With HSE06, we obtain for the (010) surface of Sr2P4O12·6H2O (space group P-1) (terminated by 2 H over H and O, from the bulk band edges) a surface IP of 8.0 eV.
Calculations on the (11-20) surface of CaGeSeO6 (space group P312) (d_slab = 9.8 Å) with rVV10 yield a surface IP of 7.3 eV.
Calculations on the (011) surface of AgZnGaSe3 (space group C222) with r2SCAN+rVV10 yield a surface IP of 5.8 eV.
Calculations on the (100) surface of ordered Mg0.5Zn0.5O (space group Pmma) (d_slab = 6.4 Å) with PBEsol yield a surface IP of 5.2 eV.
With r²SCAN, we obtain for the (001) surface of orthorhombic ZnSb (space group Pbca) a surface IP of 4.7 eV.
With r2SCAN+D3(BJ), we obtain for a 2D slab of CdAt2 (space group R-3m) (2L) a surface IP of 6.0 eV.
With r2SCAN+U, we obtain for the (100) surface of MnTiGeO5 (space group P-1) a surface IP of 5.8 eV.
Calculations on the (10-17) surface of Ba6SnNb4O18 (space group R-3m) (terminated by a half-occupied layer of O over Sn, from the bulk band edges) with r²SCAN yield a surface IP of 6.0 eV.
With HSE06, we obtain for the (010) surface of Sr4Ga(CN2)N3 (space group P2_1/c) (terminated by a half-occupied layer of Sr over Sr, from the bulk band edges) a surface IP of 2.5 eV.
With r²SCAN, we obtain for the (110) surface of SiB3 (space group Imma) a surface IP of 5.1 eV.
Calculations on the (001) surface of Sr3CaMn2O8 (space group P4mm) (terminated by O over Sr, MnO2 and Ca, from the bulk band edges) with HSE06 yield a surface IP of 4.6 eV.
With r²SCAN, we obtain for the (010) surface of Bi2AsS2 (space group C2/m) (d_slab = 6.1 Å) a surface IP of 5.2 eV.